Simulation summary

| formula | space group | functional | result |
|---|---|---|---|
| C₇H₁₄N₄O₅S | P1, no. 1 | r2SCAN+rVV10 | electron occupation of the 2p subshell per nitrogen atom 3.4; nitrogen 2p band centre (filled states only, valence band top at zero) -5.77 eV; electron occupation of the 3p subshell per sulfur atom 4.4; sulfur 3p band centre (filled states only, valence band top at zero) -1.22 eV |
| Ca₂LaSnN | P4/mmm, no. 123 | r2SCAN | electron occupation of the 5p subshell per tin atom 3.8; band center ε_5p − EF of occupied Sn states -1.45 eV; electron occupation of the 2p subshell per nitrogen atom 4.5; band center ε_2p − EF of occupied N states -2.50 eV |
| Ca3Pt2Al2 | Pbcm | r2SCAN | electron occupation of the 5d subshell per platinum atom 9.3; band center ε_5d − EF of occupied Pt states -3.47 eV; electron occupation of the 3p subshell per aluminum atom 2.8; band center ε_3p − EF of occupied Al states -2.20 eV |
| LuScO₃ | Pnma, no. 62 | r2SCAN | electron occupation of the 2p subshell per oxygen atom 5.0; oxygen 2p band centre (filled states only, valence band top at zero) -1.76 eV |
| Sr3Au8In3 | C2/m | r2SCAN | electron occupation of the 5d subshell per gold atom 9.7; band center ε_5d − EF of occupied Au states -4.63 eV; electron occupation of the 5s subshell per indium atom 1.4; band center ε_5s − EF of occupied In states -5.78 eV; electron occupation of the 5p subshell per indium atom 2.5; band center ε_5p − EF of occupied In states -3.09 eV |
| NiCuZnAl | P4mm, no. 99 | r2SCAN | electron occupation of the 3d subshell per nickel atom 9.0; band center ε_3d − EF of occupied Ni states -2.11 eV; electron occupation of the 3d subshell per copper atom 9.8; band center ε_3d − EF of occupied Cu states -3.80 eV; electron occupation of the 3d subshell per zinc atom 10; band center ε_3d − EF of occupied Zn states -7.66 eV |
| LaCo₄Sn₁₂ | Im3̄, no. 204 | r2SCAN | electron occupation of the 5s subshell per tin atom 1.5; band center ε_5s − EF of occupied Sn states -7.02 eV; electron occupation of the 5p subshell per tin atom 2.5; band center ε_5p − EF of occupied Sn states -2.87 eV |
| BaRuGa3 | Pm-3m | r2SCAN | electron occupation of the 5p subshell per barium atom 5.9; band center ε_5p − EF of occupied Ba states -14.09 eV; electron occupation of the 4d subshell per ruthenium atom 7.5; band center ε_4d − EF of occupied Ru states -3.06 eV; electron occupation of the 4s subshell per gallium atom 1.3; band center ε_4s − EF of occupied Ga states -6.50 eV |
| mullite-type Bi₂Ga₂Al₂O₉ | - | r2SCAN | electron occupation of the 6s subshell per bismuth atom 1.7; bismuth 6s band centre (filled states only, valence band top at zero) -7.86 eV; electron occupation of the 6p subshell per bismuth atom 1.4; bismuth 6p band centre (filled states only, valence band top at zero) -3.20 eV; electron occupation of the 4s subshell per gallium atom 0.5; gallium 4s band centre (filled states only, valence band top at zero) -5.77 eV |
| CaGe₄O₉ | C2, no. 5 | r2SCAN | electron occupation of the 4s subshell per germanium atom 0.6; germanium 4s band centre (filled states only, valence band top at zero) -7.28 eV; electron occupation of the 4p subshell per germanium atom 1.0; germanium 4p band centre (filled states only, valence band top at zero) -4.08 eV; electron occupation of the 2p subshell per oxygen atom 5.0; oxygen 2p band centre (filled states only, valence band top at zero) -2.25 eV |
| Ca₂La₃Mg₃ | Immm, no. 71 | r2SCAN | electron occupation of the 5d subshell per lanthanum atom 2.8; band center ε_5d − EF of occupied La states -1.01 eV; electron occupation of the 4f subshell per lanthanum atom 0.1; band center ε_4f − EF of occupied La states -0.61 eV |
| La8Rh2Ir3 | C2/m | r2SCAN | electron occupation of the 5d subshell per lanthanum atom 2.0; band center ε_5d − EF of occupied La states -2.25 eV; electron occupation of the 4f subshell per lanthanum atom 0.2; band center ε_4f − EF of occupied La states -2.27 eV; electron occupation of the 4d subshell per rhodium atom 8.4; band center ε_4d − EF of occupied Rh states -2.53 eV |